Simulation summary

r2SCAN gives orthorhombic CdP2 (space group Pna21, no. 33) a bulk modulus of 62 GPa.

r2SCAN gives rhombohedral Sc2BiAs (space group R-3m, no. 166) a bulk modulus of 77 GPa.

PBEsol predicts that tetragonal LuBiV2O8 (space group I-4, no. 82) has a bulk modulus of 149 GPa.

r2SCAN predicts that hexagonal Cu2Au3Zn3 (space group P-62m, no. 189) has a bulk modulus of 129 GPa.

MACE-MPA-0 (machine-learned potential) predicts that LaRhH6 (space group R-3m) has a bulk modulus of 69 GPa.

r²SCAN+rVV10 gives tetragonal Y2SnSe (space group I41/amd, no. 141) a bulk modulus of 68 GPa.

r2SCAN predicts that cubic V3Co3Ga2 (space group Pn-3m, no. 224) has a bulk modulus of 193 GPa.

r2SCAN predicts that tetragonal YMnCoP2 (space group I-4m2, no. 119) has a bulk modulus of 152 GPa.

r²SCAN+U predicts that In7SnV8O28 (space group C2) has a bulk modulus of 126 GPa.

PBEsol predicts that trigonal In2Al4As3P3 (space group P3m1, no. 156) has a bulk modulus of 73 GPa.

r2SCAN gives Zr8ZnC4 (space group I4/m) a bulk modulus of 124 GPa.

r2SCAN gives monoclinic AgC3O5N5 (space group P21/c, no. 14) a bulk modulus of 12 GPa.